Calculated properties

Al₃BP₄ [P-43m] / DFT (r2SCAN) / cell volume V (Z = 1) 145.3 Å³
HfMo₂O₈ [P-3m1] / PET-OMAD-S+D3(BJ) (machine-learned potential) / conventional cell volume 172.3 Å³ / number of formula units Z 1 / volume per atom 15.66 Å³
TlAu(SeO₄)₂ [C2/m] / DFT (r2SCAN) / cell volume (24 atoms) 374.6 Å³
BaZnAsF [P4/nmm] / DFT (r2SCAN) / unit cell volume 171.2 Å³ / number of atoms in the cell 8
PtCoO₂ delafossite / optB88-vdW / unit cell volume (hexagonal axes, Z = 3) 126.6 Å³ / volume per atom 10.55 Å³
ZnCdS2 [P4/mmm] / DFT (PBEsol) / unit-cell volume 71.92 Å³ / number of formula units Z 1 / volume per atom 17.98 Å³
4H-CdI2 [P63mc] / HSE06+D3 / unit cell volume 205.0 Å³ / number of atoms in the cell 6
Zr2CN [C2/m] / DFT (PBEsol) / cell volume V (8 atoms) 98.88 Å³
chalcopyrite AgGaS₂ [I-42d] / SevenNet-0 (machine-learned potential) / unit cell volume (16 atoms) 354.5 Å³
Sn₂GeAs₄ [C2/m] / r²SCAN+rVV10 / unit cell volume (28 atoms) 749.0 Å³ / volume per atom 26.75 Å³
Be₂Zn [Fd-3m] / HISS+SOC / conventional cell volume 238.1 Å³ / number of atoms in the cell 24
RbGaO₂ [R-3m] / DFT (r2SCAN) / volume of the conventional unit cell (hexagonal axes, 12 atoms) 156.8 Å³
Na2Cu2HfTe4 [C2/m] / DFT (r2SCAN) / volume of the conventional unit cell (Z = 2) 463.1 Å³
SnGeS3 [P21/c] / DFT (r2SCAN) / cell volume 534.4 Å³ / number of atoms in the cell 20 / volume per atom 26.72 Å³
Cd3Ga3Te2SeI3 [P31m] / HSE06+D3 / conventional cell volume (12 atoms) 394.2 Å³
Ba₂CuTeO₆ [C2/m] / rev-vdW-DF2 / cell volume V (40 atoms) 576.4 Å³ / volume per atom 14.41 Å³
AcOBr [P4/nmm] / rev-vdW-DF2 / unit cell volume (Z = 2) 138.2 Å³
D03 Cu3Al [Fm-3m] / DFT (LDA) / cell volume V (16 atoms) 186.3 Å³
MnFe₂Co₃ [P4/mmm] / MEAM (force field) / cell volume V 69.33 Å³ / number of formula units Z 1
Al₄NPAs₂ [I-42m] / DFT (r2SCAN) / conventional cell volume (Z = 2) 293.5 Å³
CeRhSb [Pnma] / DFT (PBE) / conventional cell volume (Z = 4) 268.0 Å³
K2NiF4-type Sr₂TiO₄ / PET-OMat-S+D3(BJ) (machine-learned potential) / unit cell volume (Z = 2) 190.9 Å³
SnSiGe₅C [Cm] / hybrid DFT (HSE06) / unit cell volume (Z = 2) 328.3 Å³ / volume per atom 20.52 Å³
Ba3C [P63/mcm] / AM05 / unit cell volume 334.2 Å³ / number of formula units Z 2
Rb₂GeBr₂I₂ [I4/mmm] / LAK / cell volume 564.3 Å³ / number of formula units Z 2
Mg₂Co₅Ge₄ [Fmmm] / DFT (r2SCAN) / cell volume 648.1 Å³ / number of atoms in the cell 44
Hf₄CN₂ [I4/mmm] / PET-MAD-S 1.6 (machine-learned potential) / volume of the conventional unit cell 189.3 Å³ / number of atoms in the cell 14
CuSc₃SiS₇ [P6₃] / DFT (r2SCAN) / unit cell volume 439.4 Å³ / number of formula units Z 2
Si₃ON₃F [Pm] / DFT (r2SCAN) / volume of the unit cell (Z = 2) 220.8 Å³
Be₂Sn₂P₃Sb [P1] / PET-OMat-S (machine-learned potential) / cell volume 176.0 Å³ / number of formula units Z 1
V4CN3 [Pm-3m] / SCAN / unit cell volume 69.47 Å³ / number of atoms in the cell 8 / volume per atom 8.684 Å³
InGaAlP₃ [P3m1] / PET-OMat-S (machine-learned potential) / unit cell volume 135.8 Å³ / number of atoms in the cell 6 / volume per atom 22.64 Å³